Y4HfPd15 (space group P4/mmm) was studied in DFT-r2SCAN, where its C_abs/V of a small sphere in water (400–700 nm) equals 7.4 μm²/μm³ and its C_abs/V of a small sphere in water (700–1350 nm) equals 4.7 μm²/μm³. NbV6W5 (space group Immm) was studied in DFT-r2SCAN, where its C_abs/V of a small sphere in water (400–700 nm) equals 11 μm²/μm³ and its C_abs/V of a small sphere in water (700–1350 nm) equals 5.1 μm²/μm³. Within DFT-r2SCAN, Ca3Rh4Al12 (space group P6_3/mmc) is found to have a C_abs/V of a small sphere in water (400–700 nm) of 11 μm²/μm³ and a C_abs/V of a small sphere in water (700–1350 nm) of 6.2 μm²/μm³. six-layer hexagonal BaRuO3 was studied in DFT-r2SCAN, where its C_abs/V of a small sphere in water (400–700 nm) equals 6.9 μm²/μm³ and its C_abs/V of a small sphere in water (700–1350 nm) equals 19 μm²/μm³.